1. CaCuIrO5 [P-1, no. 2]: r2SCAN+U sizes of spin moments (with spin-orbit coupling, Cu) 0.60 μB
2. ordered Cd0.75Mg0.25Se [I-42m, no. 121]: LDA volume 27.1 Å³ per atom
3. C16H24AgKN4O12 [I4/m, no. 87], CB electrons: HSE06+SOC (remark: The electrons are so heavy that they may hop rather than move in bands, which the calculation assumes) Seebeck coefficient at 300 K (doping 1e+18 per cm³) -708 μV/K, Seebeck coefficient at 300 K (doping 1e+19 per cm³) -509 μV/K, Seebeck coefficient at 300 K (doping 1e+20 per cm³) -309 μV/K
4. Pb4SeBr6 [Imm2]: r2SCAN+rVV10 hole mass (along b) 4.2 m_e, hole mass (along a) 5.0 m_e, hole mass (along c) 7.9 m_e
5. Y11Pt4Ga9 [Cmmm, no. 65]: r2SCAN formation energy -0.89 eV per atom
6. Al4BP5 [R3m, no. 160]: r2SCAN+SOC formation energy -0.52 eV per atom
7. Mg3InGa12 [P4/mmm, no. 123]: r2SCAN electrons per atom (filled shells, In 5s) 1.1, band centre from the Fermi level (filled shells, In 5s) -4.76 eV, electrons per atom (filled shells, In 5p) 1.7, band centre from the Fermi level (filled shells, In 5p) -4.76 eV, electrons per atom (filled shells, Ga 4s) 1.3, band centre from the Fermi level (filled shells, Ga 4s) -5.53 eV
8. GeNbO [P-421m, no. 113]: r2SCAN magnetic moment 0.00 μB per atom
9. MoCr2MnB4 [Pmm2, no. 25]: r2SCAN quadrupole coupling size (Mn) 7.06 MHz, highest NQR line (Mn) 2.12 MHz
10. BaFe(SeO4)2 [P-1, no. 2]: r2SCAN+U vibrational free energy (50 K) 69 meV/atom, vibrational free energy (100 K) 66 meV/atom, vibrational free energy (200 K) 54 meV/atom, vibrational free energy (298 K) 34 meV/atom, vibrational free energy (600 K) -61 meV/atom, vibrational free energy (1000 K) -242 meV/atom
11. Ruddlesden–Popper Ba3Sn2O7 (112) surface, terminated by Ba (out of BaO) over O (out of BaO) and 2 O, from the bulk band edges: HSE06 surface ionization energy 5.07 eV
12. ordered NaTa0.25Nb0.75N2 [R-3m, no. 166]: r2SCAN electron mass (in the ab plane) 0.61 m_e, electron mass (along c) 1.3 m_e